DFT results

With r2SCAN, we obtain for half-Heusler TiPtSn (space group F4̄3m) (remark: signs depend on the cell's orientation) a Pockels coefficient (r41) of -1.36 pm/V.
Calculations on Cd4Be3Si3O12Te (space group P-43n) with r2SCAN (remark: signs depend on the cell's orientation) yield a Pockels coefficient (r41) of 1.77 pm/V.
With r2SCAN, we obtain for orthorhombic Ca₂Al₂O₅ (space group Ima2) (remark: signs depend on the cell's orientation) a Pockels coefficient (r33) of -1.11 pm/V, a Pockels coefficient (r13) of 0.42 pm/V, a Pockels coefficient (r51) of 0.10 pm/V, a Pockels coefficient (r23) of 0.09 pm/V and a Pockels coefficient (r42) of 0.05 pm/V.
With r2SCAN, we obtain for HfZr3O8 (space group P1) (remark: signs depend on the cell's orientation) a Pockels coefficient (r41) of -0.13 pm/V, a Pockels coefficient (r52) of -0.10 pm/V, a Pockels coefficient (r31) of -0.09 pm/V, a Pockels coefficient (r23) of -0.06 pm/V, a Pockels coefficient (r42) of -0.03 pm/V and a Pockels coefficient (r53) of 0.02 pm/V.
Calculations on tetragonal Ag₂ScGaSe₄ (space group I4̄) with r²SCAN and r²SCAN+rVV10 (remark: signs depend on the cell's orientation) yield a Pockels coefficient (r41) of -6.25 pm/V, a Pockels coefficient (r63) of -6.03 pm/V, a Pockels coefficient (r13) of 1.30 pm/V and a Pockels coefficient (r51) of 1.26 pm/V.
With r2SCAN, we obtain for Sc3InS6 (space group R3) (remark: signs depend on the cell's orientation) a Pockels coefficient (r33) of 0.99 pm/V, a Pockels coefficient (r51) of 0.82 pm/V, a Pockels coefficient (r22) of -0.52 pm/V, a Pockels coefficient (r11) of 0.44 pm/V, a Pockels coefficient (r41) of 0.13 pm/V and a Pockels coefficient (r13) of -0.04 pm/V.
Calculations on γ-Li₃PS₄ with r2SCAN (remark: signs depend on the cell's orientation) yield a Pockels coefficient (r42) of -0.92 pm/V, a Pockels coefficient (r51) of -0.75 pm/V, a Pockels coefficient (r13) of -0.69 pm/V, a Pockels coefficient (r23) of -0.68 pm/V and a Pockels coefficient (r33) of 0.56 pm/V.
With r2SCAN, we obtain for Na2ZnGe2S6 (space group Cc) (remark: signs depend on the cell's orientation) a Pockels coefficient (r23) of -0.40 pm/V, a Pockels coefficient (r33) of 0.31 pm/V, a Pockels coefficient (r42) of 0.27 pm/V and a Pockels coefficient (r31) of -0.06 pm/V.
With r²SCAN and r²SCAN+rVV10, we obtain for orthorhombic Cd₄Te₃S (space group Pmm2) (remark: signs depend on the cell's orientation) a Pockels coefficient (r42) of 4.95 pm/V, a Pockels coefficient (r23) of 4.60 pm/V, a Pockels coefficient (r51) of -4.46 pm/V, a Pockels coefficient (r13) of -4.45 pm/V and a Pockels coefficient (r33) of 0.10 pm/V.
Calculations on orthorhombic Li₂GeO₃ (space group Cmc2₁) with r2SCAN (remark: signs depend on the cell's orientation) yield a Pockels coefficient (r33) of 1.83 pm/V, a Pockels coefficient (r42) of -0.58 pm/V, a Pockels coefficient (r13) of 0.20 pm/V, a Pockels coefficient (r23) of -0.14 pm/V and a Pockels coefficient (r51) of -0.07 pm/V.
With r2SCAN, we obtain for Bi2WO6 (space group Pca21) (remark: signs depend on the cell's orientation) a Pockels coefficient (r13) of -9.61 pm/V, a Pockels coefficient (r51) of -9.16 pm/V, a Pockels coefficient (r33) of -8.82 pm/V, a Pockels coefficient (r42) of -5.31 pm/V and a Pockels coefficient (r23) of -4.66 pm/V.
With r²SCAN and r²SCAN+rVV10, we obtain for KLaSiS4 (space group P21) (remark: signs depend on the cell's orientation) a Pockels coefficient (r12) of 2.24 pm/V, a Pockels coefficient (r32) of 1.49 pm/V, a Pockels coefficient (r61) of 0.46 pm/V, a Pockels coefficient (r52) of -0.42 pm/V, a Pockels coefficient (r22) of 0.30 pm/V and a Pockels coefficient (r43) of 0.23 pm/V.
Calculations on MgCd2O3 (space group Cc) with r2SCAN (remark: signs depend on the cell's orientation) yield a Pockels coefficient (r23) of -1.88 pm/V, a Pockels coefficient (r42) of -1.84 pm/V, a Pockels coefficient (r53) of 0.39 pm/V and a Pockels coefficient (r31) of 0.29 pm/V.
Calculations on ZrRhBi (space group F-43m) with r2SCAN (remark: signs depend on the cell's orientation) yield a Pockels coefficient (r41) of 1.41 pm/V.
With r2SCAN, we obtain for monoclinic CsLiSO₃·2H₂O (space group Cm) (remark: signs depend on the cell's orientation) a Pockels coefficient (r13) of 0.71 pm/V, a Pockels coefficient (r51) of 0.59 pm/V, a Pockels coefficient (r31) of 0.36 pm/V and a Pockels coefficient (r53) of 0.26 pm/V.
With r²SCAN and r²SCAN+rVV10, we obtain for monoclinic Ga₂Te₅ (space group Cc) (remark: signs depend on the cell's orientation) a Pockels coefficient (r23) of -0.13 pm/V, a Pockels coefficient (r21) of 0.05 pm/V, a Pockels coefficient (r53) of 0.04 pm/V and a Pockels coefficient (r62) of 0.02 pm/V.